[HSE06 + spin-orbit coupling] TiRuIrGa intermetallic (F-43m): intrinsic thermopower at room temperature with a scattering rate proportional to the density of states = 855 uV/K, intrinsic thermopower at 600 K with a scattering rate proportional to the density of states = 433 uV/K, intrinsic thermopower at 900 K with a scattering rate proportional to the density of states = 298 uV/K
[HSE06 + spin-orbit coupling] Ba2Cd2As3 (C2/m): intrinsic thermopower at 600 K with a scattering rate proportional to the density of states = -195 uV/K, intrinsic thermopower at 900 K with a scattering rate proportional to the density of states = -89 uV/K
[HSE06 + spin-orbit coupling] Ba4BiSbO (I4mm): intrinsic thermopower at 600 K with a scattering rate proportional to the density of states = -147 uV/K, intrinsic thermopower at 900 K with a scattering rate proportional to the density of states = -114 uV/K
[r2SCAN + spin-orbit coupling] SnBe₂GeAs₄ (I-4) (remark: The undoped crystal's own electrons and holes change the coefficient by 10 μV/K or more up to 10¹⁸ per cm³ at 900 K, and the second set's often at heavier doping and lower temperature too. Those values hang on the gap, and on giving electrons and holes the same relaxation time. r2SCAN usually makes a gap too narrow. HSE06 gives these bands a gap of 1.19 eV): intrinsic thermopower at 600 K with a scattering rate proportional to the density of states = 278 uV/K, intrinsic thermopower at 900 K with a scattering rate proportional to the density of states = 169 uV/K